Task: estimate the r²SCAN result for orthorhombic SnCrAgSe4 (space group Imma).
Answer: isochoric heat capacity (50 K) 60.9 J/(mol K), isochoric heat capacity (100 K) 120.4 J/(mol K), isochoric heat capacity (200 K) 156.8 J/(mol K), isochoric heat capacity (298 K) 166.6 J/(mol K), isochoric heat capacity (600 K) 172.2 J/(mol K) and isochoric heat capacity (1000 K) 173.6 J/(mol K)

Task: estimate the r²SCAN result for rhombohedral InMg16Sr2 (space group R3m).
Answer: energy above hull 12 meV/atom, cohesive energy 1.84 eV/atom, states at Fermi level 0.42 per eV per atom, unenhanced Sommerfeld coefficient 19.0 mJ/(mol K²) and density 2.32 g/cm³

Q: What does PBEsol+DMFT give for monoclinic VHf2S2Se4 (space group Cm) (+2% biaxial strain in the (001) plane, other dimensions held)?
A: The electronic heat capacity coefficient γ is 67.239 mJ/(mol K²).

Q: What does a learned potential, harmonic, at constant volume, on a structure that the potential relaxed and DFT didn't give for Na3B7O12 (space group F-43c)?
A: The harmonic heat capacity at 298 K by a learned potential is 295 J/(mol K).

Task: estimate the PBEsol+DMFT result for the (010) facet of monoclinic Pd2WNbSi2 (space group P21/m) (3.7 Å film).
Answer: electronic heat capacity coefficient γ 11.772 mJ/(mol K²)

Task: estimate the r²SCAN result for hexagonal Pd3Sc3Ge2Si (space group P-62m).
Answer: energy above hull 0.0 meV/atom, cohesive energy 5.09 eV/atom, states at Fermi level 0.57 per eV per atom, unenhanced Sommerfeld coefficient 12.15 mJ/(mol K²) and density 6.90 g/cm³

Q: What does r²SCAN give for tetragonal Au4Pt2La (space group I4/mmm)?
A: The energy above hull is 96 meV/atom, the cohesive energy is 4.65 eV/atom, the states at Fermi level is 0.38 per eV per atom, the unenhanced Sommerfeld coefficient is 6.23 mJ/(mol K²), the density is 16.31 g/cm³ and the formation energy with spin-orbit coupling is -0.507 eV/atom.

Q: What does r²SCAN give for tetragonal Pd2Ni5Cr (space group I4/mmm)?
A: The energy above hull is 114 meV/atom, the cohesive energy is 4.32 eV/atom, the states at Fermi level is 1.02 per eV per atom, the unenhanced Sommerfeld coefficient is 19.20 mJ/(mol K²) and the density is 9.69 g/cm³.

Q: What does PBEsol+DMFT give for hexagonal Ni3N (nickel nitride) (space group P6322) (+3% biaxial strain in the (10-10) plane)?
A: The electronic heat capacity coefficient γ is 9.264 mJ/(mol K²).

Task: estimate the r²SCAN result for monoclinic Al5CuSe8 (space group C2).
Answer: vibrational entropy (50 K) 53 J/(mol K), vibrational entropy (100 K) 154 J/(mol K), vibrational entropy (200 K) 322 J/(mol K), vibrational entropy (298 K) 442 J/(mol K), vibrational entropy (600 K) 673 J/(mol K) and vibrational entropy (1000 K) 848 J/(mol K)

Task: estimate the r²SCAN result for tetragonal Ir5Ta4Sb5 (space group I-4).
Answer: isochoric heat capacity (50 K) 104 J/(mol K), isochoric heat capacity (100 K) 235 J/(mol K), isochoric heat capacity (200 K) 314 J/(mol K), isochoric heat capacity (298 K) 333 J/(mol K), isochoric heat capacity (600 K) 344 J/(mol K) and isochoric heat capacity (1000 K) 347 J/(mol K)

Q: What does r²SCAN+rVV10 give for orthorhombic TlCdCl3 (thallium cadmium chloride) (space group Pnma)?
A: The isochoric heat capacity (50 K) is 59.0 J/(mol K), the isochoric heat capacity (100 K) is 95.0 J/(mol K), the isochoric heat capacity (200 K) is 115.5 J/(mol K), the isochoric heat capacity (298 K) is 120.5 J/(mol K), the isochoric heat capacity (600 K) is 123.5 J/(mol K) and the isochoric heat capacity (1000 K) is 124.5 J/(mol K).